Computed values

tetragonal Pd12PtSn3 (P4/mmm) was studied in r²SCAN, where its L* (CIELAB colour) equals 83, its color coordinate a* equals -1, its yellowness (b*) equals 2 and its C*_ab equals 2.
Within r²SCAN+rVV10, monoclinic Cs4GeSiS6 (Cm) is found to have a C46 of 0.3 GPa.